Crystal & Symmetry & Functional & Result \\
\hline
Sr$_{3}$NiPtO$_{6}$ & R$\bar{3}$c, no. 167 & r2SCAN+U & mean Sr on-site force constant 125 N/m; mean Ni on-site force constant 106 N/m; mean Pt on-site force constant 721 N/m; mean O on-site force constant 171 N/m \\
ferroelectric SrBi$_{2}$Ta$_{2}$O$_{9}$ & - & r2SCAN meta-GGA & mean Sr on-site force constant 124 N/m; mean Bi on-site force constant 186 N/m; mean Ta on-site force constant 500 N/m; mean O on-site force constant 194 N/m \\
As$_{2}$Se$_{3}$ & P$\bar{1}$, no. 2 & r2SCAN+rVV10 & mean As on-site force constant 155 N/m; mean Se on-site force constant 115 N/m \\
CdGeAsP & I2$_{1}$2$_{1}$2$_{1}$, no. 24 & r2SCAN meta-GGA & mean Cd on-site force constant 92 N/m; mean Ge on-site force constant 189 N/m; mean As on-site force constant 164 N/m; mean P on-site force constant 164 N/m \\